Calculated properties

compound	symmetry	case	functional	remark	Seebeck coefficient at 300 K (doping 1e+18 per cm³) [μV/K]	Seebeck coefficient at 300 K (doping 1e+19 per cm³) [μV/K]	Seebeck coefficient at 300 K (doping 1e+20 per cm³) [μV/K]	Seebeck coefficient at 300 K (doping 1e+21 per cm³) [μV/K]
BaGeTeO6	P-31c	holes	r²SCAN with spin–orbit coupling	The holes are so heavy that they may hop rather than move in bands, which the calculation assumes	770	571	374	180
NdTe2 (neodymium ditelluride)	P4/nmm, No. 129	negative charge carriers (e⁻)	r²SCAN with spin–orbit coupling	The undoped crystal's own electrons and holes change the coefficient by 10 μV/K or more up to 10²⁰ per cm³ at 300 K, up to 10²¹ at 600 K and up to 10²¹ at 900 K, and the second set's often at heavier doping and lower temperature too. Those values, of which some even have their sign reversed, hang on the overlap, and on giving electrons and holes the same relaxation time. r2SCAN can close a real gap	1	1	1	-1